DFT results

Q: What does HSE06+BSE give for NaSrInF6 (space group P312) (at 7.5 GPa)?
A: The binding energy Eb of the lowest-energy direct exciton is 1.977 eV, the spectral position of the lowest-energy bright exciton is 6.110 eV and the real part of the complex refractive index at 589 nm with excitonic effects is 1.530.